Calculated properties

crystal & space group & theory & stiffness coefficient c46 [GPa] \\
\hline
Y5Ru2O12 & C2/m & DFT (r2SCAN) & 8.7 \\